Compound, Space group, Functional, Result
Ba2BiIrO6, Fm-3m, r2SCAN meta-GGA, position of the highest-frequency peak in the oxygen NQR spectrum 1.69 MHz
cubic double perovskite Ba2YIrO6, -, r2SCAN meta-GGA, position of the highest-frequency peak in the oxygen NQR spectrum 1.25 MHz
Ra2EuWO6, Fm-3m, r2SCAN meta-GGA, position of the highest-frequency peak in the oxygen NQR spectrum 0.015 MHz
VRuRhIr, Pmmm, r2SCAN meta-GGA, position of the highest-frequency peak in the ruthenium NQR spectrum 4.10 MHz; principal EFG component V_zz at the Rh site -1.78 ×10²¹ V/m²; η_Q(Rh) 0.68
NaYMgCl6, P-31c, r2SCAN+rVV10, position of the highest-frequency peak in the magnesium NQR spectrum 0.025 MHz; principal EFG component V_zz at the Cl site -5.38 ×10²¹ V/m²; η_Q(Cl) 0.19; magnitude of C_Q(Cl) 10.6 MHz; position of the highest-frequency peak in the chlorine NQR spectrum 5.35 MHz
cubic double perovskite Sr2CdWO6, Fm-3m, r2SCAN meta-GGA, position of the highest-frequency peak in the oxygen NQR spectrum 0.277 MHz
NaBa4B3N6, Im-3m, r2SCAN meta-GGA, position of the highest-frequency peak in the nitrogen NQR spectrum 0.150 MHz